Calculated properties

According to r2SCAN+rVV10, C₂₄H₁₆N₂ [P-1, triclinic] has an electron density-of-states effective mass of 3.2 m₀, an effective density of states in the conduction band at 300 K of 1.4e+20 per cm³, a splitting between the lowest and second-lowest conduction bands of 1.16 eV, a hole effective mass of 2.2 m₀, a density-of-states mass m_d* for holes of 3.9 m₀ and a hole effective density of states (Nv) at 300 K of 1.9e+20 per cm³. At the PBEsol level, Rh2O3(II)-type In₂O₃ (+1.5% biaxial strain in the (001) plane) shows a lowest q = 0 optical phonon frequency ν_opt (minus sign if imaginary) of 93.82 cm-1.